DFT results

Task: estimate the DFT-PBE result for Ge5SnN8 (space group I-4).
Answer: unit-cell volume (28 atoms) 344.4 Å³

Task: estimate the r2SCAN+rVV10 result for CsZnPS4 (space group P21/m).
Answer: unit-cell volume 373.7 Å³, number of atoms in the cell 14 and volume per atom 26.69 Å³

Task: estimate the MACE-MPA-0 (machine-learned potential) result for InGaAlSb3 (indium gallium aluminum antimonide) (space group Cm).
Answer: unit-cell volume (Z = 2) 381.0 Å³

Q: What does r2SCAN+U give for CuMgO2 (space group P4/mmm)?
A: The unit-cell volume (Z = 1) is 40.12 Å³ and the volume per atom is 10.03 Å³.